Computed values

Q: What does MACE-MPA-0 (machine-learned potential) give for BaCoLa2 (R3m, rhombohedral)?
A: The cell volume (hexagonal axes) is 445.2 Å³ and the number of formula units Z is 3.

Task: estimate the r2SCAN meta-GGA result for ZrSi2-type Ge2Lu.
Answer: volume of the conventional unit cell (Z = 4) 239.5 Å³

Q: What does r2SCAN meta-GGA give for KLaO4Ru (I4mm, tetragonal)?
A: The volume of the conventional unit cell (Z = 2) is 189.2 Å³ and the volume per atom is 13.51 Å³.

Task: estimate the AM05 result for AgAuPtTi (I-4m2, tetragonal).
Answer: unit cell volume 124.8 Å³ and number of formula units Z 2

Task: estimate the r2SCAN meta-GGA result for PrAgAl (Imm2).
Answer: conventional cell volume (12 atoms) 281.6 Å³

Q: What does non-SCC DFTB (tight binding) give for orthorhombic tridymite (O2Si) (C222_1, orthorhombic)?
A: The unit cell volume (24 atoms) is 333.7 Å³.

Task: estimate the PET-MAD-S 1.6+D3(BJ) (machine-learned potential) result for Ti2AsPCl2 (Pm).
Answer: cell volume (6 atoms) 121.9 Å³

Q: What does r2SCAN meta-GGA give for As2ScY2 (P4/mbm, tetragonal)?
A: The cell volume (Z = 2) is 227.6 Å³.

Task: estimate the r2SCAN+rVV10 result for BrTe2 (Pnma, orthorhombic).
Answer: unit cell volume (24 atoms) 800.4 Å³

Task: estimate the PET-OMat-S (machine-learned potential) result for CsNa2P (Fm-3m, cubic).
Answer: unit cell volume 447.3 Å³, number of formula units Z 4 and volume per atom 27.95 Å³

Q: What does r2SCAN meta-GGA give for F15OSn6Ta (Cc, monoclinic)?
A: The volume of the unit cell (Z = 4) is 1643 Å³ and the volume per atom is 17.86 Å³.

Q: What does HSE06+D3 give for AlGa35Se36 (P3m1, trigonal)?
A: The volume of the unit cell (72 atoms) is 1703 Å³.

Task: estimate the r2SCAN+rVV10 result for Bi6Mg10MnTe2 (P3m1, trigonal).
Answer: unit cell volume 540.9 Å³ and number of formula units Z 1

Q: What does r2SCAN meta-GGA give for Cu2O2S2Sr2Zn (I4/mmm, tetragonal)?
A: The unit cell volume (Z = 2) is 283.0 Å³ and the volume per atom is 15.72 Å³.

Q: What does HSE06 hybrid DFT give for ordered GeS0.2Se0.6Te0.2 (R3m, rhombohedral)?
A: The cell volume V (hexagonal axes) is 707.9 Å³ and the number of atoms in the cell is 30.

Task: estimate the r2SCAN meta-GGA result for Ge2LaPd2 (I4/mmm, tetragonal).
Answer: cell volume 194.6 Å³ and number of formula units Z 2

Task: estimate the r2SCAN meta-GGA result for AgBaO3Zn (P1, triclinic).
Answer: volume of the conventional unit cell (Z = 2) 214.1 Å³

Task: estimate the r2SCAN meta-GGA result for H5Li4Rh (I4/mmm, tetragonal).
Answer: cell volume V (20 atoms) 165.0 Å³

Task: estimate the r2SCAN meta-GGA result for CrP (I41md).
Answer: conventional cell volume 96.91 Å³ and number of formula units Z 4

Task: estimate the r2SCAN+D3 result for hexagonal FH4N.
Answer: volume of the unit cell 120.5 Å³, number of atoms in the cell 12 and volume per atom 10.04 Å³

Q: What does r2SCAN meta-GGA give for AlCo7 (Fm-3m, cubic)?
A: The volume of the unit cell (32 atoms) is 355.8 Å³ and the volume per atom is 11.12 Å³.

Task: estimate the SCAN result for Pb2SSe (P4/mmm, tetragonal).
Answer: volume of the conventional unit cell 111.2 Å³ and number of formula units Z 1

Q: What does PET-OMat-S (machine-learned potential) give for Bi3Sc4Te (Cmmm, orthorhombic)?
A: The conventional cell volume is 432.8 Å³ and the number of formula units Z is 2.

Q: What does r2SCAN meta-GGA give for Na4Mg4SbP3 (Cm)?
A: The unit cell volume is 638.0 Å³ and the number of formula units Z is 2.

Task: estimate the HSE06 hybrid DFT result for GeIn2N4Zn (I-42m, tetragonal).
Answer: unit cell volume (16 atoms) 213.8 Å³

Q: What does r2SCAN meta-GGA give for C2NiSc (Amm2, orthorhombic)?
A: The volume of the unit cell (Z = 2) is 85.07 Å³.

Task: estimate the r2SCAN meta-GGA result for IrNb2Pd (P4/mmm, tetragonal).
Answer: unit cell volume (4 atoms) 63.64 Å³

Task: estimate the r2SCAN meta-GGA result for HTeY (P6_3/mmc, hexagonal).
Answer: unit cell volume 118.5 Å³, number of atoms in the cell 6 and volume per atom 19.74 Å³

Task: estimate the r2SCAN+rVV10 result for BrCdF (Pmmn, orthorhombic).
Answer: volume of the conventional unit cell (6 atoms) 136.0 Å³

Task: estimate the DFT (PBEsol) result for CeIn2Pt (Cmcm, orthorhombic).
Answer: unit cell volume 351.2 Å³ and number of formula units Z 4

Task: estimate the r2SCAN meta-GGA result for F12LiRb4Zn3 (Im-3m, cubic).
Answer: unit-cell volume (Z = 2) 551.2 Å³

Task: estimate the r2SCANh result for BiAl7Te16O44 (P1).
Answer: volume of the conventional unit cell 1001 Å³ and number of atoms in the cell 68